Simulation summary

According to r²SCAN, glassy 43In₂O₃·43.8SnO₂·13.3Ga₂O₃ (remark: a learned potential made the glass) has a total dielectric constant (electronic + ionic) of 16.233.
According to r²SCAN, glassy 34.2La₂O₃·65.8TiO₂ (remark: a learned potential made the glass) has a total dielectric constant (electronic + ionic) of 23.775.
At the r²SCAN level, amorphous Si59B41 oxynitride with 34% N (remark: a learned potential made the glass) shows a total dielectric constant (electronic + ionic) of 4.81.
At the r2SCAN+rVV10 level, glassy Ge₂₅Te₂₀Se₅₅ (remark: a learned potential made the glass) shows a static dielectric constant (electronic + ionic) of 11.1.
At the r²SCAN level, glassy Si₀.₉₂Al₀.₀₈O₀.₁₃₅N₁.₂₁₇ (remark: a learned potential made the glass) shows a total dielectric constant (electronic + ionic) of 8.521.
At the r²SCAN level, glassy 83SiO₂·8.8Al₂O₃·8.2B₂O₃ (remark: a learned potential made the glass) shows a total dielectric constant (electronic + ionic) of 3.925.
At the r²SCAN level, glassy 69.8SiO₂·18.3B₂O₃·11.8TiO₂ (remark: a learned potential made the glass) shows a total dielectric constant (electronic + ionic) of 4.018.
According to r²SCAN, glassy 28.6Ga₂O₃·57.1SnO₂·14.3In₂O₃ (remark: a learned potential made the glass) has a total dielectric constant (electronic + ionic) of 13.851.
According to r²SCAN, glassy Si₇₆C₂₄ (density 2.525 g/cm³) (remark: a learned potential made the glass) has a total dielectric constant (electronic + ionic) of 17.963.
According to r²SCAN, glassy 31.2Al₂O₃·34.7SiO₂·26.4GeO₂·7.6La₂O₃ (remark: a learned potential made the glass) has a total dielectric constant (electronic + ionic) of 9.117.
According to r²SCAN, glassy 65ZnO·35SnO₂ (remark: a learned potential made the glass) has a total dielectric constant (electronic + ionic) of 13.779.
According to r²SCAN, glassy Si₀.₆₃B₀.₃₇O₁.₀₈₄N₀.₄₈₇ (remark: a learned potential made the glass) has a total dielectric constant (electronic + ionic) of 4.46.
According to r²SCAN, glassy 63.5SiO₂·19.8Al₂O₃·16.8MgO (remark: a learned potential made the glass) has a total dielectric constant (electronic + ionic) of 6.292.
At the r²SCAN level, glassy 58Y₂O₃·42Ta₂O₅ (remark: a learned potential made the glass) shows a total dielectric constant (electronic + ionic) of 19.462.
At the r²SCAN level, glassy 53SiO₂·31MgO·16SrO (remark: a learned potential made the glass) shows a total dielectric constant (electronic + ionic) of 7.139.
According to r²SCAN, amorphous Ti83Si17 oxide (remark: a learned potential made the glass) has a total dielectric constant (electronic + ionic) of 21.047.